r2SCAN+rVV10 run on amorphous Ge35As30Se35 (remark: a learned potential made the glass) finished: mass density = 4.696 g cm⁻³, E = 30.543 GPa, mean coordination = 2.993, mean bond distance = 2.450 angstrom, formation energy = -0.049 eV atom⁻¹
DFT-r2SCAN run on Ba2GaN (Pnma) finished: ρ = 5.13 g cm⁻³, ΔE vs. competing phases = 23 meV per atom, cohesive energy Ec = 3.53 eV atom⁻¹, electronic DOS g(EF) = 0.39 per eV per atom
r2SCAN+rVV10 run on Ba3P (R-3m) finished: ρ = 3.41 g cm⁻³
r2SCAN+rVV10 run on delta-GaSe (P63mc) finished: ρ = 5.03 g cm⁻³, ΔE vs. competing phases = -90 meV per atom, cohesive energy Ec = 3.54 eV atom⁻¹; vs lab value: GaSe (hexagonal): density = 5.03 g/cm³ (300 K)
DFT-r2SCAN run on La5ZnPb3 (P63/mcm) finished: ρ = 7.88 g cm⁻³, ΔE vs. competing phases = 38 meV per atom, cohesive energy Ec = 3.98 eV atom⁻¹, electronic DOS g(EF) = 0.77 per eV per atom
r2SCAN+rVV10 run on La3Bi2Se3 (I4/mmm) finished: ρ = 7.46 g cm⁻³, ΔE vs. competing phases = 38 meV per atom, cohesive energy Ec = 5.02 eV atom⁻¹, electronic DOS g(EF) = 0.20 per eV per atom
DFT-r2SCAN run on Pb4CdTeSe4 (I4/m) finished: ρ = 7.843 g cm⁻³, mean nearest-neighbor separation = 2.957 angstrom, unit-cell edge length a = 9.760 angstrom, c-axis length = 6.155 angstrom, mean bond length at the Te site for 6-fold coordination = 3.145 angstrom, mean bond length at the Se site for 6-fold coordination = 3.073 angstrom
a learned potential run on a-Sr-Si-Y-O (cation ratio Sr:Si:Y = 49:41:10) finished: mass density = 3.822 g cm⁻³, number density of atoms = 65.326 atoms/nm³, mean cation co-ordination number = 5.676
DFT-r2SCAN run on Li3Y2InF12 (I41/a) finished: ρ = 4.31 g cm⁻³, ΔE vs. competing phases = 2 meV per atom, cohesive energy Ec = 5.13 eV atom⁻¹
r2SCAN+rVV10 run on a-Si35.9Sr6.8O14.9N42.4 (remark: a learned potential made the glass) finished: mass density = 3.181 g cm⁻³, E = 151.526 GPa, mean number of nearest neighbours around a cation = 4.466, mean bond distance = 1.982 angstrom, formation energy = -1.595 eV atom⁻¹
r2SCAN+U run on nickel(II) perrhenate (NiRe2O8) (P213) finished: ρ = 5.18 g cm⁻³, ΔE vs. competing phases = 13 meV per atom
r2SCAN+rVV10 run on FeTe4 (C2/m) finished: ρ = 6.70 g cm⁻³, ΔE vs. competing phases = 83 meV per atom, cohesive energy Ec = 2.97 eV atom⁻¹, electronic DOS g(EF) = 0.28 per eV per atom
optB86b-vdW run on Hf3Te2 (I4/mmm) finished: ρ = 10.75 g cm⁻³, ΔE vs. competing phases = -13 meV per atom, electronic DOS g(EF) = 0.46 per eV per atom
r2SCAN+rVV10 run on amorphous gallium-silicon-tellurium-selenium (20 at.% Ga, 34 at.% Si, 30 at.% Te and 16 at.% Se) (remark: a learned potential made the glass) finished: mass density = 4.34 g cm⁻³
DFT-r2SCAN run on Cu4Al (P213) finished: ρ = 7.66 g cm⁻³, ΔE vs. competing phases = 39 meV per atom, cohesive energy Ec = 3.96 eV atom⁻¹, electronic DOS g(EF) = 0.26 per eV per atom
DFT-HSE06 run on CsGaTe2 (Ama2) finished: ρ = 3.927 g cm⁻³, mean nearest-neighbor separation = 2.947 angstrom, unit-cell edge length a = 6.848 angstrom, b-axis lattice constant = 14.06 angstrom, average distance from the Ga site to its 4 nearest neighbors = 2.635 angstrom
DFT-r2SCAN run on Zr4PdHg (P4/mmm) finished: ρ = 8.764 g cm⁻³, mean nearest-neighbor separation = 2.989 angstrom, unit-cell edge length a = 3.333 angstrom, c-axis length = 11.46 angstrom, average distance from the Hg site to its 12 nearest neighbors = 3.157 angstrom
r2SCAN+rVV10 run on Ga2SeS (P-3m1) finished: ρ = 4.51 g cm⁻³, ΔE vs. competing phases = 11 meV per atom, cohesive energy Ec = 3.67 eV atom⁻¹
DFT-PBEsol run on AuAg2Se2 (C2/m) finished: ρ = 8.582 g cm⁻³, mean nearest-neighbor separation = 2.514 angstrom, unit-cell edge length a = 12.40 angstrom, b-axis lattice constant = 4.980 angstrom, c-axis length = 7.808 angstrom, lattice angle β of the conventional cell = 113.7 deg
DFT-r2SCAN run on Ni4GaN (Cmmm) finished: ρ = 8.44 g cm⁻³, ΔE vs. competing phases = 93 meV per atom, cohesive energy Ec = 4.50 eV atom⁻¹, electronic DOS g(EF) = 0.57 per eV per atom
r2SCAN+rVV10 run on amorphous Zr90Hf10 oxide (remark: a learned potential made the glass) finished: mass density = 5.98 g cm⁻³
DFT-r2SCAN run on Hf6C4S3 (P3m1) finished: ρ = 10.09 g cm⁻³, cohesive energy Ec = 7.27 eV atom⁻¹, electronic DOS g(EF) = 0.388 per eV per atom
DFT-r2SCAN run on Mn4Fe3Al (Immm) finished: ρ = 6.75 g cm⁻³, ΔE vs. competing phases = 42 meV per atom, cohesive energy Ec = 3.87 eV atom⁻¹, electronic DOS g(EF) = 0.53 per eV per atom
r2SCAN+rVV10 run on IrGa2 (Fm-3m) finished: ρ = 10.95 g cm⁻³, ΔE vs. competing phases = 92 meV per atom, cohesive energy Ec = 4.96 eV atom⁻¹, electronic DOS g(EF) = 0.41 per eV per atom